Computed values

formula & symmetry & system & functional & result \\
\hline
IBrCl & P1 & - & HSE06 & calculated lowest direct bandgap 2.40 eV; calculated SOC-corrected band gap 2.19 eV; calculated spin-orbit-corrected direct band-gap energy 2.19 eV \\
MgRhZn2 & No. 123 & - & r²SCAN & ε2 at 3 eV excluding the intraband (Drude) term 11; ε2 at 5 eV excluding the intraband (Drude) term 6.6 \\
NaMgIrO4 & No. 74 & - & r²SCAN & energy above the convex hull 30 meV/atom; crystal binding energy relative to isolated atoms 4.71 eV/atom; crystallographic density Dx 5.94 g/cm3; formation energy E_f calculated with spin–orbit coupling (SOC) -1.678 eV/atom \\
Nb6GaSn & No. 200 & (201) face & r²SCAN & surface formation energy 2.00 J/m2 \\
Pb(111) on top of ζ-Fe2N-type Mo2C(111) & - & - & r2SCAN+rVV10 & ideal work of separation (W_sep) 2.02 J/m2; effective work of adhesion min(W_sep, 2γ_metal) 0.931 J/m2; contact angle 0 deg; metal–substrate distance 1.69 angstrom \\
Pu2O2(CN2) & P-3m1 & - & r²SCAN & 6d-projected electron count per Pu site in the occupied bands 1.2; normalized first moment of the occupied Pu 6d projected density of states about the VBM -5.35 eV; 5f-projected electron count per Pu site in the occupied bands 5.2; normalized first moment of the occupied Pu 5f projected density of states about the VBM -0.69 eV; 2p-projected electron count per C site in the occupied bands 1.9; normalized first moment of the occupied C 2p projected density of states about the VBM -7.12 eV \\
BaSr3Mg8 & R3m & - & r²SCAN & reflectance at a wavelength of 450 nm 49 %; reflectance at a wavelength of 550 nm 73 %; reflectance at a wavelength of 633 nm 78 %; reflectance at a wavelength of 650 nm 78 % \\
C14H14O2S2 & No. 15 & - & r2SCAN+rVV10 & V/N 9.6 Å³ per atom \\
C6H24Cl6N3Sb & No. 2 & - & r2SCAN+rVV10 & energy above the convex hull 38 meV/atom; crystal binding energy relative to isolated atoms 3.67 eV/atom; crystallographic density Dx 1.76 g/cm3; formation energy E_f calculated with spin–orbit coupling (SOC) -0.485 eV/atom \\
Sr3Au3Zn8 & No. 12 & - & r²SCAN & width of the hyperbolic frequency range 0.00 eV; ⟨ε2^inter⟩ (800–2500 nm) 49 \\
Sc6SbP2Se3 & C2/m & - & r²SCAN & ⟨q_Bader⟩(Sc) 1.64 e; ⟨q_Bader⟩(Sb) -1.58 e; ⟨q_Bader⟩(P) -1.97 e; ⟨q_Bader⟩(Se) -1.44 e \\
NaTlCeF6 & No. 163 & - & HSE06 & calculated band gap 3.41 eV \\
C4H7BrINTe2 & No. 9 & at a pressure of 9 GPa & PBEsol & reciprocal of the direction-averaged inverse hole effective mass 1.391 m0 \\
CaPdZn11 & C2/m & - & r²SCAN & worst-axis ρ0λ 14.1 ×10⁻¹⁶ Ω m² \\
RaMn2O(AsO4)2 & No. 5 & - & Boltzmann equation in r2SCAN+U & relative contribution of phonon coherences to the lattice thermal conductivity at 300 K (BTE, r2SCAN+U) 6.79 %; mean fractional linewidth ⟨Γ/ω⟩ at T = 300 K from the r2SCAN+U phonon Boltzmann equation 1.89 % \\
Na3SnSi3O9F & C2/m & - & r2SCAN shifted to the HSE06 gap & long-wavelength refractive index 1.54; optical permittivity ε_opt 2.37; optical constant n at 589 nm 1.55; Δn(λ → ∞) 0.007; optical birefringence at 589 nm 0.008; V-number 68 \\